DFT results

HSE06 hybrid DFT run on alpha-quartz SiO2, (N_O + B_Si) complex finished: net spin moment (charge +1) = 1 μB, net spin moment (charge -1) = 1 μB, net spin moment (charge -2) = 0 μB
r2SCAN meta-GGA run on Pd6Au5Sn in Immm finished: reflectance (450 nm) = 53 %, reflectance (550 nm) = 60 %, reflectance (633 nm) = 63 %, reflectance (650 nm) = 64 %